First-principles data

r2SCAN gives CaLiP (Pnma, #62) a shear modulus G of 40.2 GPa, a modulus of elasticity in tension of 95.4 GPa, a Poisson ratio (ν) of 0.19, a crystal density of 2.27 g/cm3, an incompressibility K of 48.4 GPa and a universal anisotropy factor AU of 0.81.
PBEsol gives MoZn2O4 (C2/c, #15) (ε_[010] = -1.2%, uniaxial) a direction-averaged hole mass mh (harmonic mean) of 0.307 mₑ, a strain energy of 0.514 meV atom⁻¹ and a uniaxial stress σ (positive in tension) of -0.889 GPa.
r2SCAN predicts that AlCu5Pd2 (Pbam, #55) has an abs(CQ) for Al of 6.43 MHz and a highest NQR transition frequency for Al of 1.93 MHz.
r²SCAN shifted to the HSE06 gap predicts that RuS2 (Pnnm, #58) has a calculated offset of the absorption onset above the band gap of 0.59 eV, a direct-transition absorption onset at α = 10 × 10⁴ cm⁻¹ of 2.62 eV, a direct-transition absorption coefficient α(589 nm) of 0.00 per μm and a limiting efficiency of a 0.5-micrometre-thick solar cell based on the direct absorption spectrum of 11.1 %.
PET-OMat-S+D3(BJ) (machine-learned potential) predicts that F (I4/m, #87) has a V/N of 17.0 Å^3/atom.
r2SCAN gives Ta4LaCa3C2N6 (R-3m, #166) a bulk elastic modulus of 209 GPa.
r²SCAN+rVV10 gives SnP2S6 (R3) (remark: without LO-TO splitting) a highest phonon wavenumber at q = 0 (without LO–TO splitting) of 565 cm⁻¹.
In the lab, Pb2Sb2S5 (phase not stated) shows a density of 5.62 g/cm³. r²SCAN+rVV10 gives Pb2Sb2S5 (Pnma, #62) an energy above the convex hull of 8 meV atom⁻¹, a cohesive energy (E_coh) of 3.50 eV per atom, a crystal density of 6.02 g/cm3 and a formation energy with SOC of -0.422 eV per atom.
r2SCAN gives CrWY2Si2C (Cm, #8) a magnetic moment per atom of 0.10 Bohr magnetons per atom.
r²SCAN+U predicts that CaVF4 (C2/c) has a formation energy from the elements of -3.56 eV per atom.
r²SCAN+rVV10 gives a film of NiSb2(010) (Pnnm) on HfO2(011) (Pbca) a minimum atom–atom distance between film and substrate of 2.09 Å and an interface dipole of 0.85 eV.
r2SCAN gives CoMg2BaH8 (P-3m1, #164) a closest Co–H contact distance of 1.55 Å, a closest Mg–H contact distance of 1.88 Å and a closest Ba–H contact distance of 2.71 Å.
r2SCAN predicts that Ag2SiF6 (C2/m, #12) has an ion-clamped dielectric constant of 2.42, an ionic contribution to the dielectric constant of 4.15, an index of refraction of 1.55, a birefringence Δn of 0.026, a reflectance in the transparent region below the gap of 0.047 and an electronic part of the polarisability (αel) of 8.93 Å³ per formula unit.
HSE06 gives SrAs2O4 (C2/m, #12) an ion-clamped dielectric constant of 3.38, an index of refraction of 1.84, a birefringence Δn of 0.346, a reflectance in the transparent region below the gap of 0.087 and an electronic part of the polarisability (αel) of 12.6 Å³ per formula unit.
r²SCAN+U gives MoTaBa2O6 (Fm-3m, #225) a CBM effective mass of 0.64 mₑ.
r²SCAN+rVV10 with HSE06 band edges predicts that the point defect Ca_Li in YCaLiBr6 (P-31c, #163) (remark: further charges may be stable) has a zero-phonon line (ZPL) for hole capture at q = 0 of 4.17 eV, a reorganisation energy λ for hole capture by a centre of charge 0 of 0.75 eV, an avg. phonon energy (h⁺ capture at q = 0) of 23 meV, a S (Huang–Rhys, lower bound) for h⁺ capture at q = 0 of 32.7, a classical barrier for nonradiative hole capture in charge state 0 of 3.93 eV and a luminescence band maximum for radiative capture of a hole by the defect with charge 0 of 3.42 eV.
r2SCAN gives RbGeON (Pca2_1, #29) a formation energy from the elements of -1.12 eV per atom.
r2SCAN gives TlWAsO6 (Ima2) a CBM effective mass of 1.30 mₑ.
r²SCAN+rVV10 gives Bi3TlO4Cl2 (Amm2, #38) a closest Bi–O contact distance of 2.20 Å, a closest Tl–O contact distance of 2.65 Å, a closest Bi–Cl contact distance of 3.21 Å and a closest Tl–Cl contact distance of 3.29 Å.
In experiments on IrN2 (P21/c), the bulk modulus is 428 GPa. r2SCAN predicts that IrN2 (P21/c) has a bulk elastic modulus of 367 GPa.
r2SCAN predicts that Sc2Ni4Al3 (Cmce) has a Drude plasma energy ħΩ_p of 3.52 eV, a square root of the mean-square Fermi velocity of 3.52 ×10⁵ m/s, a ρ0λ product of 14.8 ×10⁻¹⁶ Ω m², a smallest intraband plasma frequency of 2.95 eV, a maximum plasma energy ħω_p of 4.14 eV and a best-axis ρλ of 11.2 ×10⁻¹⁶ Ω m².
r²SCAN+rVV10 gives a film of SrO(100) (Fm-3m) on PbTi3O7(100) (P2_1/m) a work of separation of 1.36 J m⁻², a minimum atom–atom distance between film and substrate of 1.82 Å and an interface dipole of -0.97 eV.
r2SCAN gives NaAg2BiO4 (P4/nmm) a DOS at the Fermi level of 0.24 per eV per atom.
HSE06 gives TbAg8K5F32 (P422, #89) a formation energy from the elements of -1.78 eV per atom.
HSE06 gives the point defect Fe_i in MgO (remark: further charges may be stable) a zero-phonon line (ZPL) for hole capture at q = +1 of 3.45 eV, a reorganisation energy λ for hole capture by a centre of charge +1 of 1.53 eV, an avg. phonon energy (h⁺ capture at q = +1) of 62 meV, a S (Huang–Rhys, lower bound) for h⁺ capture at q = +1 of 24.5, a classical barrier for nonradiative hole capture in charge state +1 of 0.61 eV and a luminescence band maximum for radiative capture of a hole by the defect with charge +1 of 1.92 eV.
r²SCAN with HSE06 band edges gives the point defect Va_Al in NbAl3Ca3Si2O14 (P321, #150) (remark: further charges may be stable) a no-phonon line energy for electron trapping by the defect in charge state +1 of 3.37 eV and a classical energy barrier to non-radiative electron capture by the defect in charge state +1 of 0.00 eV.
r2SCAN gives LaPt2Cu (R-3m) a mean La Bader volume of 19.9 Å^3, a mean Pt Bader volume of 20.5 Å^3 and a mean Cu Bader volume of 12.6 Å^3.
HSE06 gives the (Au_Si + Sb_Si) complex in Si (remark: at or just beyond a band edge in HSE06) a (1-/2-) charge transition level above the VBM of 1.18 eV and a (1-/2-) charge transition level below the CBM of -0.04 eV.
r2SCAN gives Pd8Au2B (Imm2) a Pd 4d partial density of states at the Fermi level per eV per Pd atom of 0.76, an Au 5d partial density of states at the Fermi level per eV per Au atom of 0.19 and a B 2p partial density of states at the Fermi level per eV per B atom of 0.091.
r2SCAN predicts that Rh2PdGe2 (P4/mbm) has an average Rh Bader charge of -0.38 e, an average Pd Bader charge of -0.14 e and an average Ge Bader charge of 0.45 e.
r²SCAN+rVV10 with HSE06 band edges predicts that CaPtO3(011) (Cmcm) with a Cu2ZnGeTe4(100) (I-4) overlayer has a valence band step from CaPtO3 to Cu2ZnGeTe4 of 1.80 eV and a conduction band step from CaPtO3 to Cu2ZnGeTe4 of -0.91 eV.
r2SCAN gives YPS4 (I41/acd) an average on-site force constant of Y of 100 N/m, an average on-site force constant of P of 398 N/m and an average on-site force constant of S of 154 N/m.